DFT results

DFT-r2SCAN predicts that Y2Cu2Cd (space group P4/mbm) (remark: the magnetic order is undecided) has a total magnetic moment of 0.28 μB/formula unit.
r2SCAN+U predicts that Na₃CrF₅ (space group Cm, monoclinic) has a net magnetic moment of 0.00 μB per formula unit.
DFT-r2SCAN gives Li₃Hg₂Zn₇In₃S₁₅ (space group Cm, monoclinic) a total spin moment per formula unit of 0.00 μB.
DFT-r2SCAN gives Ba7GeTa32O88 (space group P312) a total magnetic moment per formula unit of 0.00 μB.